DFT results

## GaPd3 (space group P63/mmc, #194)
HSE06 results
atomic volume: 14.7 A^3/atom

## GeF3 (space group R-3, #148)
r²SCAN with spin–orbit coupling results
magnitude of the valence-band spin splitting: 0.00 meV
linear-in-k valence-band spin-splitting parameter: 0.00 eV Å
spin splitting ΔCB: 0.00 meV
CB spin-splitting coefficient α: 0.00 eV Å

## Sc3Mn3Se8 (space group R-3m, #166)
r2SCAN results
Mn 3d electron count per atom (filled states): 5.3
centre of gravity of the occupied Mn 3d states with respect to the top of the valence band: -3.04 eV
Sc 3d electron count per atom (filled states): 1.6
Se 4p electron count per atom (filled states): 4.9
centre of gravity of the occupied Se 4p states with respect to the top of the valence band: -2.48 eV

## AlHfCu2 (space group P63/mmc, #194)
r2SCAN results
plasma frequency: 3.82 eV
RMS Fermi velocity: 5.19 ×10⁵ m/s
figure of merit ρ0λ: 18.1 ×10⁻¹⁶ Ω m²
minimum plasma frequency: 3.74 eV
largest intraband plasma frequency: 3.98 eV
product of resistivity and electron mean free path along the most favourable axis: 15.1 ×10⁻¹⁶ Ω m²

## LiHC2O2 (space group P-1, #2)
r2SCAN results
convex hull distance ΔE_hull: 159 meV atom⁻¹
cohesive energy (E_coh): 5.25 eV per atom
density: 1.82 g/cm^3

## Pu3YNa4S8 (space group R-3m, #166)
r2SCAN results
effective mass of electrons: 8.40 m_0

## In7NP3As3 (space group R3m, #160)
MS0 results
remark: doubtful: it includes the strain energy of another functional's geometry
E_f: -0.11 eV per atom

## wurtzite AlSb (space group P63mc, #186), Sb_Al, at the allowed chemical potentials that minimize its formation energy
r²SCAN+rVV10 with HSE06 band edges results
remark: further charges may be stable
defect formation energy at the valence band maximum (q = +2): 0.52 eV
defect formation energy at the valence band maximum (q = +1): 0.82 eV
defect formation energy at the valence band maximum (q = 0): 1.54 eV
defect formation energy at the valence band maximum (q = -1): 3.13 eV
defect formation energy at the valence band maximum (q = -2): 4.52 eV
defect formation energy at the valence band maximum (q = -3): 6.54 eV

## 6H SiC (0001)B grown on cubic ZrO2 (111)
r²SCAN+rVV10 results
work of separation W_sep: 2.54 J/m^2
smallest cross-interface atomic separation: 1.95 Å
interfacial dipole: 1.67 eV

## a-Sn-Zn-W-O (cation ratio Sn:Zn:W = 48:34:18)
r²SCAN+rVV10 results
remark: a learned potential made the glass
phonon heat capacity Cv(500 K) in the harmonic approximation: 0.445 J/g·K
phonon heat capacity Cv(600 K) in the harmonic approximation: 0.460 J/g·K

## MoUC2 (space group Pnma, #62)
r2SCAN results
U 6d electron count per atom (filled states): 2.7
U 5f electron count per atom (filled states): 2.7
U 5f-band center vs. EF (occupied states): -1.23 eV
Mo 4d electron count per atom (filled states): 4.8
Mo 4d-band center vs. EF (occupied states): -3.42 eV
C 2p electron count per atom (filled states): 3.0

## CoPmH6 (space group R-3m, #166)
r2SCAN results
atomic volume: 7.8 A^3/atom